[GGA-PBE] trigonal Tb2O2Se in P-3m1: unit cell volume = 89.10 Å³, number of atoms in the cell = 5
[r²SCAN] NaY(SO4)2 in I-4: unit cell volume = 262.8 Å³, number of formula units Z = 2
[SevenNet-l3i5 (machine-learned potential)] rhombohedral calcium rhodium chloride (CaRhCl6) in R-3m (remark: doubtful: it relaxed to a cell whose proportions differ from the given one's by over 8%): unit cell volume (hexagonal axes) = 890.0 Å³, number of atoms in the cell = 24
[GGA-PBE] cubic Al3In intermetallic in Pm-3m: unit cell volume = 77.05 Å³, number of atoms in the cell = 4